First-principles data

intermetallic YbCoIn$_2$ (No. 63); MACE-MPA-0 (machine-learned potential); compression modulus 54 GPa
copper zinc iodide Cu$_2$ZnI$_4$ (No. 121); DFT (PBEsol); compression modulus 24 GPa
Ba$_3$P$_6$O$_6$N$_8$ (No. 147); DFT (r2SCAN); compression modulus 96 GPa
lithium rhodium telluride LiRhTe$_2$ (No. 164); PET-OMat-S (machine-learned potential); compression modulus 51 GPa